Within DFT-r2SCAN, RbHo2Cu3S5 in No. 63 is found to have a rms displacement along one axis at 0 K (Rb) of 0.050 Å, a rms displacement along one axis at 0 K (Ho) of 0.034 Å, a rms displacement along one axis at 0 K (Cu) of 0.057 Å and a rms displacement along one axis at 0 K (S) of 0.050 Å.
Within r2SCAN+U, LiMoO2 in No. 166 is found to have a rms displacement along one axis at 0 K (Li) of 0.098 Å, a rms displacement along one axis at 0 K (Mo) of 0.034 Å and a rms displacement along one axis at 0 K (O) of 0.054 Å.
Within DFT-r2SCAN, WAl4 in No. 8 is found to have a rms displacement along one axis at 0 K (W) of 0.027 Å and a rms displacement along one axis at 0 K (Al) of 0.052 Å.
ZnSnSbAs in No. 24 was studied in r2SCAN+rVV10, where its rms displacement along one axis at 0 K (Zn) equals 0.049 Å, its rms displacement along one axis at 0 K (Sn) equals 0.040 Å, its rms displacement along one axis at 0 K (Sb) equals 0.039 Å and its rms displacement along one axis at 0 K (As) equals 0.043 Å.
PdAl2 in No. 225 was studied in DFT-r2SCAN, where its rms displacement along one axis at 0 K (Pd) equals 0.038 Å and its rms displacement along one axis at 0 K (Al) equals 0.054 Å.
Cu4ZnFeGe2S8 in No. 38 was studied in DFT-r2SCAN, where its rms displacement along one axis at 0 K (Cu) equals 0.052 Å, its rms displacement along one axis at 0 K (Zn) equals 0.048 Å, its rms displacement along one axis at 0 K (Fe) equals 0.047 Å, its rms displacement along one axis at 0 K (Ge) equals 0.040 Å and its rms displacement along one axis at 0 K (S) equals 0.049 Å.
ordered Rb0.5K0.5HgAs in No. 164 was studied in r2SCAN+rVV10, where its rms displacement along one axis at 0 K (Rb) equals 0.054 Å, its rms displacement along one axis at 0 K (K) equals 0.065 Å, its rms displacement along one axis at 0 K (Hg) equals 0.040 Å and its rms displacement along one axis at 0 K (As) equals 0.050 Å.
silver aluminum selenide in No. 156 was studied in DFT-r2SCAN, where its rms displacement along one axis at 0 K (Ag) equals 0.072 Å, its rms displacement along one axis at 0 K (Al) equals 0.055 Å and its rms displacement along one axis at 0 K (Se) equals 0.042 Å.
Within DFT-r2SCAN, Ag4GeP10 in No. 160 is found to have a rms displacement along one axis at 0 K (Ag) of 0.044 Å, a rms displacement along one axis at 0 K (Ge) of 0.046 Å and a rms displacement along one axis at 0 K (P) of 0.049 Å.
mückeite (BiCuNiS3) was studied in DFT-r2SCAN, where its rms displacement along one axis at 0 K (Bi) equals 0.037 Å, its rms displacement along one axis at 0 K (Cu) equals 0.051 Å, its rms displacement along one axis at 0 K (Ni) equals 0.044 Å and its rms displacement along one axis at 0 K (S) equals 0.050 Å.
Cu4SnP10 in No. 160 was studied in DFT-r2SCAN, where its rms displacement along one axis at 0 K (Cu) equals 0.049 Å, its rms displacement along one axis at 0 K (Sn) equals 0.042 Å and its rms displacement along one axis at 0 K (P) equals 0.046 Å.
Within DFT-r2SCAN, Na2MgCl4 in Pbam is found to have a rms displacement along one axis at 0 K (Na) of 0.077 Å, a rms displacement along one axis at 0 K (Mg) of 0.062 Å and a rms displacement along one axis at 0 K (Cl) of 0.060 Å.